hybrid DFT (HSE06) predicts that $\mathrm{C_{O}}$ in 2H-AgCoO$_2$ (space group P6$_3$/mmc, hexagonal) has a (−1/0) level relative to the valence band maximum of 1.23 eV, a (−1/0) level's depth below the conduction band minimum of 1.53 eV, a (−2/−1) level relative to the valence band maximum of 2.36 eV and a (−2/−1) level's depth below the conduction band minimum of 0.41 eV.
r²SCAN+rVV10 with HSE06 band edges gives interstitial Ba in rock-salt BaTe (space group Fm-3m) (remark: further charges may be stable) a (+1/+2) level relative to the valence band maximum of 2.07 eV and a (+1/+2) level's depth below the conduction band minimum of 0.24 eV.
r²SCAN+rVV10 with HSE06 band edges gives $\mathrm{Mg_{i}}$ in ordered Mg$_{0.75}$Hg$_{0.25}$Te (space group P$\bar{4}$3m, cubic) (remark: further charges may be stable) a (+1/+2) level relative to the valence band maximum of 1.89 eV, a (+1/+2) level's depth below the conduction band minimum of 0.10 eV, a (0/+1) level relative to the valence band maximum of 1.96 eV and a (0/+1) level's depth below the conduction band minimum of 0.02 eV.
r²SCAN with HSE06 band edges predicts that Nd substituting for Cu in copper scandium sulfide CuScS2 (space group P3m1) (remark: further charges may be stable; 4f levels left out) has a (+1/+2) level relative to the valence band maximum of 1.75 eV and a (+1/+2) level's depth below the conduction band minimum of 0.14 eV.